Q: What does optB88-vdW give for SbBr3 (C2/m)?
A: The conventional cell volume is 545.8 Å³ and the number of formula units Z is 4.

Q: What does HSEsol give for Ni2B (I4/mcm)?
A: The conventional cell volume is 99.60 Å³ and the number of formula units Z is 4.

Q: What does DFT (PBE) give for Be2Li10O7 (P1)?
A: The conventional cell volume is 163.6 Å³, the number of formula units Z is 1 and the volume per atom is 8.610 Å³.

Task: estimate the r2SCAN meta-GGA result for Zr2Bi2O7 (P212121).
Answer: conventional cell volume 659.6 Å³ and number of formula units Z 4

Q: What does r2SCAN meta-GGA give for GaO2H2F (Cc)?
A: The conventional cell volume is 202.6 Å³ and the number of formula units Z is 4.

Q: What does PET-OMat-S (machine-learned potential) give for Cr2ZnO4 (I41/amd) (remark: doubtful)?
A: The conventional cell volume (Z = 4) is 305.1 Å³ and the volume per atom is 10.90 Å³.

Task: estimate the DFT (PBEsol) result for SnGe (Pmna).
Answer: conventional cell volume 227.7 Å³, number of formula units Z 4 and volume per atom 28.47 Å³

Q: What does PBE+D3(BJ) give for TeSeO6 (C2)?
A: The conventional cell volume (Z = 2) is 209.6 Å³ and the volume per atom is 13.10 Å³.

Task: estimate the Stillinger-Weber (force field) result for CdHg2STe2 (P3m1).
Answer: conventional cell volume (6 atoms) 183.4 Å³

Task: estimate the r2SCAN meta-GGA result for Y2IrAl4Ge2 (I4/mmm).
Answer: conventional cell volume (18 atoms) 346.0 Å³ and volume per atom 19.22 Å³

Q: What does rev-vdW-DF2 give for Sn4AgPd (P4/mmm)?
A: The conventional cell volume (6 atoms) is 153.9 Å³ and the volume per atom is 25.65 Å³.

Q: What does DFT (PBE) give for TlSe (Pm-3m)?
A: The conventional cell volume (Z = 1) is 52.96 Å³ and the volume per atom is 26.48 Å³.

Task: estimate the r2SCAN meta-GGA result for Nb3Os (Fm-3m).
Answer: conventional cell volume 267.4 Å³ and number of atoms in the cell 16

Task: estimate the HSE06 hybrid DFT result for AgMgBa (P4/nmm).
Answer: conventional cell volume (6 atoms) 197.3 Å³

Task: estimate the r2SCAN meta-GGA result for SrRe2N4 (Cmm2).
Answer: conventional cell volume (28 atoms) 356.2 Å³ and volume per atom 12.72 Å³

Q: What does r2SCAN+rVV10 give for HgPb2O2I2 (C2/m)?
A: The conventional cell volume (14 atoms) is 358.5 Å³.

Q: What does MACE-MPA-0+D3(BJ) (machine-learned potential) give for CaMgP2TeSe5 (P1)?
A: The conventional cell volume is 256.9 Å³, the number of formula units Z is 1 and the volume per atom is 25.69 Å³.

Task: estimate the PBE+D3(BJ) result for TiMoTe4 (Pmn21).
Answer: conventional cell volume 292.5 Å³, number of atoms in the cell 12 and volume per atom 24.37 Å³

Task: estimate the DFT (PBE) result for Al6As5P (Cm).
Answer: conventional cell volume (Z = 2) 552.7 Å³

Task: estimate the DFT (PBEsol) result for Ti7TaSi8 (Pmmm).
Answer: conventional cell volume (16 atoms) 229.6 Å³ and volume per atom 14.35 Å³

Task: estimate the r2SCAN meta-GGA result for Rh3V2Mg (P4/mmm).
Answer: conventional cell volume (Z = 1) 83.86 Å³ and volume per atom 13.98 Å³

Q: What does BEEF-vdW give for Ga3Al3Ni4Mo2 (I4/mmm)?
A: The conventional cell volume is 320.2 Å³ and the number of formula units Z is 2.

Task: estimate the BEEF-vdW result for ZnSr2SeO6 (Fm-3m).
Answer: conventional cell volume (40 atoms) 489.3 Å³

Task: estimate the DFT (PBE) result for barite-type CrBaO4.
Answer: conventional cell volume (Z = 4) 384.5 Å³ and volume per atom 16.02 Å³

Task: estimate the r2SCAN+rVV10 result for tetragonal InTe (I4/mcm).
Answer: conventional cell volume 512.8 Å³, number of atoms in the cell 16 and volume per atom 32.05 Å³

Task: estimate the r2SCAN meta-GGA result for In2GeAs (P-4m2).
Answer: conventional cell volume (4 atoms) 114.8 Å³ and volume per atom 28.70 Å³

Task: estimate the r2SCAN+SOC result for TiGaSi (Cmcm).
Answer: conventional cell volume (Z = 4) 179.4 Å³ and volume per atom 14.95 Å³

Task: estimate the DFT (PBE) result for CrSi3P3 (P21).
Answer: conventional cell volume (28 atoms) 484.1 Å³

Task: estimate the PET-MAD-S 1.6 (machine-learned potential) result for K4RbCsTe2H2 (I4/mmm).
Answer: conventional cell volume (20 atoms) 658.2 Å³

Q: What does DFT (PBEsol) give for Be2STe (Pmc21)?
A: The conventional cell volume is 143.5 Å³ and the number of formula units Z is 2.

Task: estimate the r2SCAN+rVV10 result for WMoS4 (Pmm2).
Answer: conventional cell volume 118.7 Å³ and number of formula units Z 1

Q: What does Tersoff (force field) give for 19H-SiC (P3m1)?
A: The conventional cell volume (Z = 19) is 372.3 Å³.